K3MnCl6 in P21/c was studied in r2SCAN+U+rVV10, where its magnetization equals 0.17 T.
Pt2Ca3Ba2 in C2/m was studied in r2SCAN, where its C_abs/V of a small sphere in water (400–700 nm) equals 34 μm²/μm³ and its C_abs/V of a small sphere in water (700–1350 nm) equals 7.2 μm²/μm³.
Within r2SCAN, Ag2MgBa in R-3m is found to have a K0 of 35 GPa.
CsCN7(001) surface in P212121 (N-terminated, with N beneath, from the bulk band edges) was studied in r2SCAN, where its surface electron affinity equals 2.8 eV.
Within r2SCAN, Bi4Ti3O12 in Pc is found to have a stiffness coefficient c44 of 41.8 GPa, a stiffness coefficient c55 of 58.5 GPa, a stiffness coefficient c66 of 68.4 GPa, a stiffness coefficient c15 of -12.2 GPa, a stiffness coefficient c25 of 5.8 GPa and a stiffness coefficient c35 of -1.3 GPa.
Within r2SCAN+U+rVV10, Ni(NO3)2·4H2O in P-1 is found to have a calculated VBM–CBM gap of 3.7 eV.
Within r2SCAN, Pt4LaSi12 in Im-3 is found to have a density of electronic states at εF of 0.56 per eV per atom.
AlZnPd2La in P4/nmm was studied in r2SCAN, where its density of electronic states at εF equals 0.57 per eV per atom.